Simulation summary

We ran r2SCAN+rVV10 on rhombohedral PbHgBr₂ (space group R3̄m, no. 166) and found that its EFG tensor eigenvalue Vzz for Pb is 4.32 ×10²¹ V/m², its EFG asymmetry parameter η at the Pb site is 0.00, its EFG tensor eigenvalue Vzz for Br is 0.45 ×10²¹ V/m², its EFG asymmetry parameter η at the Br site is 0.00, its magnitude of the Br quadrupole coupling constant is 3.36 MHz and its highest Br NQR frequency is 1.68 MHz.

We ran r2SCAN+rVV10 shifted to the HSE06 gap on CsCl-type CsBr and found that its direct optical absorption onset E_onset at 10 μm⁻¹ is 6.18 eV, its direct absorption coefficient at 589 nm is 0.00 per μm and its ideal PCE at 0.5 μm absorber thickness (direct transitions only) is 0.0 %.

When MnUO4 (space group Imma) (at 600 K) is calculated with r2SCAN+U, the cutoff frequency for 50% of the phonon heat transport is 72 cm⁻¹ and the cutoff frequency for 90% of the phonon heat transport is 414 cm⁻¹.

We ran DFT-r2SCAN on monoclinic NiIr₂ (space group C2/m, no. 12) and found that its 11 component of the elastic stiffness tensor in Voigt notation is 482 GPa, its 12 component of the elastic stiffness tensor in Voigt notation is 209 GPa, its 13 component of the elastic stiffness tensor in Voigt notation is 244 GPa, its 22 component of the elastic stiffness tensor in Voigt notation is 534 GPa, its 23 component of the elastic stiffness tensor in Voigt notation is 189 GPa and its 33 component of the elastic stiffness tensor in Voigt notation is 463 GPa.

We ran DFT-r2SCAN on hexagonal La₃AlN(112̄0) (space group P6₃/mmc, no. 194) and found that its work function is 2.75 eV.

When orthorhombic BaPdCl₅ (space group Immm, no. 71) is calculated with r2SCAN+rVV10, the in-plane effective electron mass m*e,∥ is 0.090 mₑ, the electron effective mass for density of states calculations is 2.2 mₑ, the effective conduction band density of states (300 K) is 8.2e+19 cm⁻³, the ΔE to next CB (same spin) is 0.34 eV, the hole effective mass is 0.12 mₑ and the effective hole mass in the layer plane is 0.079 mₑ.

We ran DFT-HSE06 on orthorhombic Sb₃AsS₆ (space group Pmc2₁, no. 26) and found that its calculated smallest direct band-gap energy Eg,dir is 1.47 eV.

We ran DFT-r2SCAN on trigonal Ag₃PO₄ (space group P3̄m1, no. 164) (+1% uniaxial strain along [11-20]) and found that its lowest optical phonon frequency at Γ (imaginary shown as negative) is 33.17 cm⁻¹.

When the Zr_Sc defect in trigonal Sc₄In₂O₉ (space group P3̄c1, no. 165) (site 4d at 1/3 2/3 0.02, in the growth that favours it most) is calculated with r2SCAN with HSE06 band edges, the defect formation energy at the valence band maximum (q = +1) is -3.17 eV and the defect formation energy at the valence band maximum (q = -1) is 6.77 eV.

We ran DFT-r2SCAN on orthorhombic TmPdSn (space group Pnma, no. 62) and found that its interband contribution to ε2 at 0.5 eV is 32, its interband contribution to ε2 at 0.75 eV is 16, its interband contribution to ε2 at 1 eV is 18, its interband contribution to ε2 at 1.25 eV is 19, its interband contribution to ε2 at 1.5 eV is 17 and its interband contribution to ε2 at 2 eV is 14.

When P on Si's site in SrSi7P10 (space group P1) (site 1a at 0.67 0.38 0.17) is calculated with r2SCAN with HSE06 band edges (remark: further charges may be stable), the emission FWHM at 300 K for hole capture in charge state -1 is 0.30 eV.

We ran r2SCAN+rVV10 on trigonal Mg₂GaSbTe₂(112̄0) (space group P3m1, no. 156) and found that its surface energy σ is 0.52 J m-2.

We ran DFT-r2SCAN on an AlTa electrode on a-ZrO₂ (remark: a learned potential made the glass) and found that its metal work function after separation from the dielectric is 4.178 eV and its W_sep (unrelaxed) is 2.385 J m-2.

When rhombohedral Hf₃Al₂B₄ (space group R32, no. 155) (+0.8% uniaxial strain along [1-100]) is calculated with DFT-PBEsol, the lowest optical phonon frequency at Γ (imaginary shown as negative) is 113.6 cm⁻¹.

When triclinic Li₃NiAl₂O₆ (space group P1̄, no. 2) is calculated with r2SCAN+U, the magnetization M is 0.00 μ_B/atom.

We ran DFT-r2SCAN on tetragonal ordered Hf₀.₅Ti₂.₅Mn₂ (space group P4/mmm, no. 123) and found that its real part of the dielectric function at 633 nm is 2.4 and its imaginary part of the dielectric function at 633 nm is 17.

We ran HISS on VCr3S6 (space group R-3) (remark: not the ground state) and found that its directionally averaged hole effective mass (harmonic mean) is 0.512 mₑ and its largest local spin magnetic moment μ_spin is 3.020 Bohr magnetons.

We ran DFT-r2SCAN on cubic SiO₂ (space group Pm3̄m, no. 221) and found that its density is 1.42 g/cm³. In experiments on SiO2 (phase not stated), the density is 2.65 g/cm³ (crystalline).

We ran DFT-r2SCAN on Zn4P6N12Te (space group I-43m) and found that its Zn RMS displacement per axis at 0 K is 0.041 Å, its P RMS displacement per axis at 0 K is 0.036 Å, its N RMS displacement per axis at 0 K is 0.050 Å and its Te RMS displacement per axis at 0 K is 0.036 Å.

We ran DFT-r2SCAN on Sr3Zn4In2 (space group C2/m) and found that its wavelength at the reflectance minimum is 410 nm and its reflectance at the local minimum of the reflection spectrum is 40 %.

When Ga2SeS2 (space group Cc) (at 600 K) is calculated with DFT-r2SCAN, the lattice thermal conductivity (κl) along [100] is 2.8 W m⁻¹ K⁻¹, the κ_lat (b axis) is 2.5 W m⁻¹ K⁻¹ and the lattice thermal conductivity κl in the c direction is 4.0 W m⁻¹ K⁻¹.

We ran r2SCAN+rVV10 on orthorhombic CuMnInSe₃ (space group C222₁, no. 20) and found that its maximum local moment m_max is 4.21 Bohr magnetons, its μ0M is 0.00 T and its energy of the lowest non-ferromagnetic order relative to the ferromagnetic state is -81 meV per magnetic atom.

We ran DFT-r2SCAN on cubic Sm₃Ni₆Ga₂ (space group Im3̄m, no. 229) and found that its partial DOS of Sm 5d states at EF per eV and Sm atom is 0.87, its partial DOS of Ni 3d states at EF per eV and Ni atom is 0.48, its partial DOS of Ga 4s states at EF per eV and Ga atom is 0.037 and its partial DOS of Ga 4p states at EF per eV and Ga atom is 0.78.

We ran DFT-PBEsol on a slab model of the (100) surface of Pt₂Al (about 11 Å thick) and found that its electronic density of states near the Fermi level (within about 0.2 eV) is 0.406 states/eV per atom.

When MgZn4In (space group F-43m) is calculated with DFT-r2SCAN, the intensity reflection coefficient at 450 nm is 87 %, the intensity reflection coefficient at 550 nm is 90 %, the intensity reflection coefficient at 633 nm is 91 % and the intensity reflection coefficient at 650 nm is 91 %.

We ran DFT-r2SCAN on hexagonal ScZr₂Ga₆ (space group P6/mmm, no. 191) and found that its real part of the dielectric function at 633 nm is 6.0 and its imaginary part of the dielectric function at 633 nm is 22.

We ran r2SCAN with HSE06 band edges on F on O's site in Ba2InTaO6 (space group Fm-3m) (remark: further charges may be stable) and found that its emission FWHM at 300 K for hole capture in charge state 0 is 0.72 eV.

We ran DD-RSH-CAM on the P_Si defect in orthorhombic Cu₂SiSeS₂ (space group Imm2, no. 44) and found that its ε(+/0) − Ev is 0.68 eV, its donor ionization energy (+/0) is 0.98 eV, its acceptor ionization energy (0/−) is 1.24 eV and its Ec − ε(0/−) is 0.42 eV.

When tetragonal Ni₂CoAl (space group I4/mmm, no. 139) is calculated with DFT-r2SCAN, the interband contribution to ε2 at 0.5 eV is 46, the interband contribution to ε2 at 0.75 eV is 37, the interband contribution to ε2 at 1 eV is 34, the interband contribution to ε2 at 1.25 eV is 35, the interband contribution to ε2 at 1.5 eV is 31 and the interband contribution to ε2 at 2 eV is 23.

When C19H13BrOS (space group P-1) is calculated with r2SCAN+rVV10, the electron effective mass along an axis tilted 6 degrees from [11̄0] is 2.5 mₑ, the electron effective mass me* at 12° from c is 8.4 mₑ and the electron effective mass along an axis tilted 24 degrees from [111] is 11 mₑ.

When the Sn_Bi defect in rhombohedral BiInSe₃ (space group R3m, no. 160) (in the growth that favours it most) is calculated with r2SCAN+rVV10 with HSE06 band edges, the defect formation energy at mid-gap is 0.15 eV.

When Pnma SrV2O6(001) on Fm-3m SrF2(110) is calculated with r2SCAN+rVV10 with HSE06 band edges, the VBM of SrV₂O₆ relative to SrF₂ is 1.94 eV and the CBM of SrV₂O₆ relative to SrF₂ is -2.93 eV.